compound; symmetry; method; remark; result
Ba₂AuO₄; I4/mmm; MACE-MPA-0 (machine-learned potential); -; "volume of the conventional unit cell 240.6 Å³; number of formula units Z 2"
In₂GaP₂Sb; Cm; PBEsol; doubtful: it relaxed to a cell whose proportions differ from the given one's by over 8%; "volume of the conventional unit cell 314.7 Å³; number of formula units Z 2; volume per atom 26.23 Å³"
ScRuCoIn; F4̄3m; LDA; -; "volume of the conventional unit cell 238.5 Å³; number of formula units Z 4"
monoclinic Cu₂GeS₃; -; r²SCAN+rVV10; -; volume of the conventional unit cell (24 atoms) 433.2 Å³
CsPbBr₃; Cmcm; r²SCAN; -; "volume of the conventional unit cell 776.9 Å³; number of atoms in the cell 20; volume per atom 38.84 Å³"
AgMnVO₄; Pc; r²SCAN; -; "volume of the conventional unit cell 225.0 Å³; number of formula units Z 2"
CoPdNi2; R-3m; PBEsol; -; volume of the conventional unit cell (hexagonal axes, Z = 3) 139.5 Å³
RbNa₂Ag₃P₂; C2/m; PET-OMat-S (machine-learned potential); -; "volume of the conventional unit cell 393.6 Å³; number of formula units Z 2"
Na3SbS4; I-43m; r²SCAN-L; -; volume of the conventional unit cell (Z = 2) 365.4 Å³
Al₅P₂AsSb₂; Imm2; PET-OMAD-S (machine-learned potential); -; "volume of the conventional unit cell 480.9 Å³; number of formula units Z 2; volume per atom 24.05 Å³"
NbRuRhCu; Pmmm; MACE-MPA-0 (machine-learned potential); -; "volume of the conventional unit cell (Z = 1) 57.26 Å³; volume per atom 14.32 Å³"
Ge₃As₄; P4̄3m; LDA; -; volume of the conventional unit cell (Z = 1) 160.9 Å³
Rh₂Ge; Fm3̄m; r²SCAN; -; "volume of the conventional unit cell (12 atoms) 185.4 Å³; volume per atom 15.45 Å³"
Cs₂SrCoO₄; P2₁/m; r²SCAN+U; -; volume of the conventional unit cell (16 atoms) 337.3 Å³
chalcopyrite CuBSe₂; I4̄2d; HSE06+D3; -; volume of the conventional unit cell (Z = 4) 261.1 Å³
4H-Cu; P6₃/mmc; PBEsol; -; "volume of the conventional unit cell (4 atoms) 45.45 Å³; volume per atom 11.36 Å³"
GaSc₃O₆; R3; PBE; -; "volume of the conventional unit cell (hexagonal axes, 30 atoms) 344.8 Å³; volume per atom 11.49 Å³"
Na₂Mg₂PSb; P4mm; PBEsol; -; "volume of the conventional unit cell 143.9 Å³; number of formula units Z 1; volume per atom 23.99 Å³"
KYZrS₄; Pmma; r²SCAN+rVV10; -; "volume of the conventional unit cell 394.7 Å³; number of atoms in the cell 14; volume per atom 28.19 Å³"
LaNiZn; P6̄2m; r²SCAN; -; "volume of the conventional unit cell 177.2 Å³; number of atoms in the cell 9"
TiBi₂AlO₆; R3̄; r²SCAN; -; volume of the conventional unit cell (hexagonal axes, 30 atoms) 347.3 Å³
NbCo3B2; P6/mmm; LDA; -; "volume of the conventional unit cell 56.58 Å³; number of formula units Z 1; volume per atom 9.430 Å³"
Ti2CN; P4/mmm; PBEsol; -; volume of the conventional unit cell (Z = 1) 38.28 Å³
CaGa₂WTe₆; P3̄1m; r²SCAN; -; volume of the conventional unit cell (10 atoms) 317.4 Å³
AsS; Fm3̄m; rev-vdW-DF2; -; "volume of the conventional unit cell 153.5 Å³; number of atoms in the cell 8; volume per atom 19.19 Å³"
LaYRh2; Amm2; r²SCAN; -; "volume of the conventional unit cell 178.2 Å³; number of atoms in the cell 8; volume per atom 22.28 Å³"
BiPtTe; P21/m; r²SCAN+rVV10; -; "volume of the conventional unit cell 155.5 Å³; number of atoms in the cell 6; volume per atom 25.91 Å³"
hexagonal close-packed Os; -; r²SCAN+rVV10; -; "volume of the conventional unit cell 27.82 Å³; number of atoms in the cell 2"
Zn7S4Te3; R3m; PET-OMat-S (machine-learned potential); -; "volume of the conventional unit cell (hexagonal axes) 1009 Å³; number of formula units Z 3; volume per atom 24.03 Å³"
Ti3Co4Al; P4/mmm; PBEsol; -; "volume of the conventional unit cell 98.76 Å³; number of atoms in the cell 8"
Al4AsSb3; Cmmm; PBE; -; "volume of the conventional unit cell 346.4 Å³; number of formula units Z 2"
Sr3MgNb2O9; P-3m1; PBE; -; "volume of the conventional unit cell (Z = 1) 197.4 Å³; volume per atom 13.16 Å³"